r²SCAN run on Y3BiS6 (P21/m) finished: average Bader volume per Y atom = 14.6 Å3, average Bader volume per Bi atom = 21.7 Å3, average Bader volume per S atom = 29.1 Å3
r²SCAN run on rutile vanadium dioxide (P42/mnm, #136) finished: calculated density = 4.72 g/cm3, formation energy ΔEcp relative to the most competing phases = 14 meV per atom, cohesive energy (E_coh) = 6.08 eV/atom, total DOS at the Fermi energy = 0.43 per eV per atom; vs experiment: density 4.65 g/cm³ (C4 (rutile type)); VO2 (P21/c): cohesive energy 5.96 eV per atom (heats of formation)
r²SCAN run on MnAuZn2 (I-4m2), (100) surface, 6.0 Å film (remark: doubtful) finished: near-EF spin polarization = -11.58 %
optB86b-vdW run on rhombohedral CdIn4P4Se (R3m, #160) finished: calculated bandgap = 0.4 eV
r²SCAN run on NaBi(CO3)2 (C2/c) finished: O 2p orbital occupancy per atom = 4.8, band center ε_2p − E_VBM of occupied O states = -3.25 eV
r2SCAN+rVV10 run on 1T-Ta2CS2 (P-3m1) finished: C_abs/V of a small sphere in water (400–700 nm) = 13 μm²/μm³, C_abs/V of a small sphere in water (700–1350 nm) = 12 μm²/μm³
DD-RSH-CAM run on CaHfTi2O7 (P-1), Li on Ca's site, site 2i at 0.0 0.25 0.01 finished: double donor level (2+/+) above Ev = 1.79 eV, double donor level (2+/+) below Ec = 4.06 eV, transition level (+/-) above Ev = 1.94 eV, transition level (+/-) below Ec = 3.92 eV
r2SCAN+rVV10 run on monoclinic NaAsBr4 (C2/c, #15) finished: calculated bandgap = 3.0 eV
r²SCAN run on tetragonal BaMgPt2Si (I-4m2, #119) finished: calculated density = 9.117 g/cm3, nearest-neighbor distance averaged over all atoms = 2.718 Å, unit cell dimension a = 4.350 Å, c lattice constant = 11.16 Å, average Si-site bond length (4 nearest neighbors) = 2.545 Å
GGA-PBEsol run on triclinic ZnIn2S2TeSe (P1, #1) finished: aggregate compressional wave velocity VP = 3.418 km s⁻¹, isotropic aggregate VS = 1.900 km s⁻¹, ΘD (elastic) = 211.1 K
r2SCAN+D3(BJ) run on rhombohedral LaF2Cl (R-3m, #166) finished: V/N = 19 A^3/atom
r2SCAN+rVV10 run on Ba3MgNb2O9(01-11) with a MgO(100) overlayer finished: work of separation (WoS) = 2.10 J/m², minimum atom–atom distance between film and substrate = 2.09 Å, interface dipole = -0.552 eV
r2SCAN + SOC run on trigonal CrCoGaC (P-3m1, #164) finished: magnetic anisotropy energy density = 0.24 MJ/m³, MCA energy = 0.064 meV per magnetic atom
MACE-MPA-0 (machine-learned potential) run on tetragonal lithium sodium sulfate (I-4, #82) finished: ΔHf = -2.0 eV/atom
r²SCAN run on tetragonal Mg4HfPd15 (P4/mmm, #123) finished: Hf-site Vzz = -1.30 ×10²¹ V/m², asymmetry parameter of the electric field gradient at Hf = 0.00, Hf quadrupolar coupling constant CQ (absolute value) = 106 MHz, highest pure quadrupole resonance frequency of hafnium = 22.8 MHz
HSE run on rhombohedral yttrium metaborate (R3, #146) finished: ΔHf = -2.8 eV/atom